Computed values

crystal & space group & case & theory & remark & result & expt. \\
\hline
Co$_2$FeMn & P4/mmm & compare: elements & LDA & - & LDA equilibrium volume 10.70 Å^3/atom; energy of formation ΔE$_f$ (DFT-LDA) 0.136 eV atom⁻¹; largest magnetic moment on any atom from DFT-LDA 2.68 Bohr magnetons & - \\
BaZr4(PO4)6 & R-3 & (10-14) surface, ending in O over Zr2O2, from the bulk band edges & r²SCAN & - & surface electron affinity χ 2.4 eV & - \\
SnMgSr & Pnma & - & r²SCAN & - & elastic shear modulus 30.3 GPa; Young's modulus (Y) 72.4 GPa; Poisson ratio (ν) 0.20; crystallographic density D$_x$ 4.31 g/cc; bulk modulus B 39.1 GPa; universal anisotropy 0.44 & - \\
B2 LuIr & Pm-3m & - & rev-vdW-DF2 & - & Ir spin moment 0.00 Bohr magnetons & - \\
Th3Co3Sn4 & I-43d & - & r²SCAN & - & compression modulus 70 GPa & - \\
YbLiAs & Pnma & - & r²SCAN & - & Bader volume averaged over Li sites 3.5 Å3; Bader volume averaged over Yb sites 18.0 Å3; Bader volume averaged over As sites 38.0 Å3 & - \\
AlVNbTi & F-43m & - & r²SCAN & - & position of the reflectivity dip 560 nm; reflectance at the local minimum of the reflection spectrum 53 % & - \\
InBaSb & P3m1 & - & r2SCAN+SOC & - & valence-band spin-splitting energy 120 meV; spin splitting Δ$_{CB}$ 6 meV & - \\
F-43m CdSe(110)/F-43m CuI(110) heterojunction & - & - & r2SCAN+rVV10 & not checked against measurements & valence-band offset (CdSe minus CuI) -1.16 eV; conduction-band offset (CdSe minus CuI) -1.78 eV & - \\
V$_3$P$_4$O$_{14}$ & P-1 & - & r2SCAN+U+rVV10 & - & largest sphere-integrated spin magnetic moment 2.27 Bohr magnetons & - \\
Dy2O3 & Ia-3 & - & r²SCAN & 4f levels left out & band-gap shift per unit pressure 26.0 meV/GPa; calculated band gap volume deformation potential -4.07 eV; calculated direct-gap volume deformation potential a$_V$ -4.28 eV; bulk modulus B 156 GPa & bulk modulus = 150 GPa (293 K) \\
Co$_3$Sc$_2$Ge$_5$ & Cmc2$_1$ & - & r²SCAN & - & E$_{form}$ -0.4 eV atom⁻¹ & - \\
R-3m Bi(0001) on P6322 BaAl2O4(0001) & - & - & r2SCAN+rVV10 with HSE06 band edges & this method failed a lab check: a barrier's change between two metals on one substrate & Schottky barrier to the conduction band 2.63 eV; Schottky barrier to the valence band 3.00 eV & - \\
GaMg$_2$Li & Fm-3m & electron carriers & HSE06+SOC & - & thermoelectric power (TEP) at 900 K with doping of 1e+18 per cubic centimetre -6 μV/K; thermoelectric power (TEP) at 900 K with doping of 1e+19 per cubic centimetre -6 μV/K; thermoelectric power (TEP) at 900 K with doping of 1e+20 per cubic centimetre -8 μV/K; thermoelectric power (TEP) at 900 K with doping of 1e+21 per cubic centimetre -18 μV/K & - \\
I4$_1$/amd Mo$_2$N(001) on an I4/m Ta$_4$N$_5$(001) substrate & - & - & r2SCAN+rVV10 & - & work of interfacial separation 4.31 J m-2; shortest nearest-neighbour distance across the interface 2.09 Å; work function of Mo$_2$N minus that of Ta$_4$N$_5$ 0.85 eV & - \\
In$_2$Au$_6$Sb & P-3m1 & - & r²SCAN & - & reflectance at a wavelength of 450 nm 75 %; reflectance at a wavelength of 550 nm 72 %; reflectance at a wavelength of 633 nm 70 %; reflectance at a wavelength of 650 nm 71 % & - \\
CoY$_5$ & C2/m & - & r²SCAN & - & stiffness matrix element C$_{11}$ 84.4 GPa; stiffness matrix element C$_{12}$ 22.4 GPa; stiffness matrix element C$_{13}$ 21.3 GPa; stiffness matrix element C$_{22}$ 101 GPa; stiffness matrix element C$_{23}$ 27.8 GPa; stiffness matrix element C$_{33}$ 68.5 GPa & - \\
(010)-oriented orthorhombic CoSe$_2$ surface & Pnnm & slab thickness = 8.6 Å & BEEF-vdW & - & surface energy 0.5 J m-2 & - \\
HoPS$_4$ & I4$_1$/acd & - & r²SCAN & 4f levels left out & ΔE$_{hull}$ 6 meV atom⁻¹; crystallographic density D$_x$ 3.96 g/cc & - \\
RbCs$_2$Br$_3$ & Immm & - & r2SCAN+rVV10 & - & ΔE$_{hull}$ 34 meV atom⁻¹; atomization energy per atom 3.14 eV atom⁻¹; crystallographic density D$_x$ 3.65 g/cc & - \\
La3Pd4Ge2 & C2/m & - & r²SCAN & - & Drude plasma energy ħΩ_p 2.70 eV; rms band velocity at the Fermi level 3.11 ×10⁵ m/s; bulk resistivity × electron mean free path 25.3 ×10⁻¹⁶ Ω m²; lowest Drude plasma frequency 1.67 eV; maximum plasma frequency 3.12 eV; ρλ along the most favorable axis 19.6 ×10⁻¹⁶ Ω m² & - \\
La7S & Cmcm & - & r²SCAN & - & V/N 35 Å^3/atom & - \\
m-Ni$_4$B$_3$ & - & - & r²SCAN & - & stiffness matrix element C$_{46}$ -10.5 GPa & - \\
CdAl4As4Se & R3m & (11-20) surface, ending in CdAl4As4Se over CdAl4As4Se, from the bulk band edges & r²SCAN & - & surface electron affinity χ 3.6 eV & - \\